| Compound | Space group | Method | Δa/a (%) per 1% ΔV/V | Percent change in lattice parameter c per 1% change in volume |
|---|---|---|---|---|
| D024 HfPt3 | P63/mmc | r2SCAN meta-GGA | 0.33 | 0.33 |
| SbSe | P-3m1, #164 | r2SCAN+rVV10 | 0.09 | 0.82 |